DFT results

Formula & Space group & Case & Method & Result \\
\hline
Nb3Rh & Cmcm & - & r²SCAN & density 9.449 g/cm^3; mean NN distance 2.777 Å; lattice constant a 6.451 Å; b 9.157 Å; lattice parameter c 4.541 Å; average of the 14 shortest interatomic distances from the Nb site 2.979 Å \\
2H-MoSe2 & P63/mmc & Se vacancy & DD-RSH-CAM & ZPL energy for hole capture by the -1 charge state 0.76 eV; reorganisation energy λ for hole capture by a centre of charge -1 0.08 eV; free-to-bound emission peak (radiative hole capture, initial q = -1) 0.68 eV; emission linewidth at 300 K for hole capture by the -1 charge state 0.15 eV \\
AgBiO3 & R-3 & - & r²SCAN & real part of the dielectric constant at a wavelength of 633 nm 4.1; imaginary dielectric function ε_2(633 nm) 5.1 \\
TiTa2W5 & I4/mmm & - & r²SCAN & N(E_F) with SOC 0.85 per eV per atom; cohesion energy calculated with SO coupling 7.26 eV per atom \\
MgAl2O4 & Cmcm & +0.75% uniaxial strain along [100] & OFR2 & calculated E_g 5.34 eV \\
(110) Nb2O3 surface & C2/c & 8.8 Å film & HISS+SOC & workfunction 4.26 eV \\
Mo2IrCo & I4/mmm & - & GGA-PBEsol & atomic volume 13.6 A^3/atom \\
Lu2Ge2O7 & P-1 & N substituting for O, site 2i at 0.04 0.9 0.64 & r2SCAN with HSE06 band edges & unpaired-electron count n_unp at a net charge of +3 0.00; unpaired-electron count n_unp at a net charge of +2 1; unpaired-electron count n_unp at a net charge of +1 0.00; unpaired-electron count n_unp at a net charge of 0 1; unpaired-electron count n_unp at a net charge of -1 0.00 \\
Ca4SeS3 & P2/c & at 600 K & r²SCAN & phononic part of the thermal conductivity for heat flow along the crystallographic a axis 4.5 W/m-K; κ_L,b 4.3 W/m-K; LTC along the c-axis 4.6 W/m-K \\
SnSe(100) [Pnma] covered by hexagonal Zr(10-11) & - & - & r2SCAN+rVV10 & closest atomic contact across the interface 2.60 Å; potential step due to the interface dipole -0.04 eV \\
LaHICl & P63mc & - & r2SCAN+rVV10 shifted to the HSE06 gap & n_⊥c (λ = 589 nm) 2.18; refractive index along the c axis at 589 nm 2.10 \\
Tb2CuGe4O12 & P-1 & - & r²SCAN & energy separation to the next valence band of the same spin 0.15 eV \\